* Hf₂TiNiCu₂Al₃ (Amm2): r2SCAN energy above the convex hull 19 meV atom⁻¹, atomisation energy per atom 5.01 eV atom⁻¹, D(EF) 0.42 per eV per atom, γ_band 8.91 mJ/(mol K²), ρ 8.07 g/cm3, formation energy E_f calculated with spin–orbit coupling (SOC) -0.500 eV atom⁻¹